Computed values

MnNi5 (space group P4/mmm, #123) | LDA (remark: not the ground state) | net moment 5.28 μB/formula unit
half-Heusler HfIrSb | r2SCAN | net moment 0.00 μB/formula unit
Li2Sn4B9N9Se8 (space group P3m1, #156) | r2SCAN+rVV10 | net moment 0.00 μB/formula unit
AgUS3 (space group R-3, #148) | r2SCAN | net moment 0.00 μB/formula unit
Nb6Co16Si7 (space group Fm-3m, #225) | PBE | net moment 0.00 μB/formula unit
NaGaTe2 (space group R3m, #160) | r2SCAN | net moment 0.00 μB/formula unit
NiIn2SnO6 (space group R3, #146) | MS1 (remark: other calculations of this phase find no net moment) | net moment 2.0 μB/formula unit
HfZrCrN3 (space group P3m1, #156) | AM05 | net moment 0.00 μB/formula unit
ZrTiCr2As2 (space group Pmc21, #26) | r2SCAN | net moment 0.10 μB/formula unit
HfZr3C4 (space group R-3m) | r2SCAN | net moment 0.00 μB/formula unit
Zr2VMnGe2 (space group P-4m2) | PBEsol (remark: doubtful; other calculations of this phase find no net moment) | net moment 1.1 μB/formula unit
CsPdF5 (space group P21, #4) | r2SCAN+rVV10 | net moment 0.00 μB/formula unit
Mn2Au3 (space group I4/mmm, #139) | BEEF-vdW (remark: other calculations of this phase find no net moment) | net moment 8.23 μB/formula unit
Be3P2 (space group R32) | r2SCAN+rVV10 | net moment 0.00 μB/formula unit
BaScNiF7 (space group C2/c, #15) | PBE+U (remark: another spin order may be lower) | net moment 2.0 μB/formula unit
D019 La3Al | r2SCAN | net moment 0.00 μB/formula unit
InGaAl2Te6 (space group P1, #1) | HSE06 | net moment 0.00 μB/formula unit
Zn2AuGaO4 (space group R3m) | r2SCAN | net moment 0.00 μB/formula unit
MnGeO4 (space group Pmmm, #47) | r2SCAN | net moment 0.00 μB/formula unit
TlBa2NbO6 (space group R-3, #148) | HSE06 | net moment 0.00 μB/formula unit
Li2HfP2 (space group P-3m1, #164) | r2SCAN+rVV10 | net moment 0.00 μB/formula unit
Fe2RuAl6 (space group C222, #21) | r2SCAN | net moment 0.00 μB/formula unit
defect chalcopyrite magnesium gallium selenide | rev-vdW-DF2 | net moment 0.00 μB/formula unit
GaRh3O6 (space group R3) | r2SCAN | net moment 0.00 μB/formula unit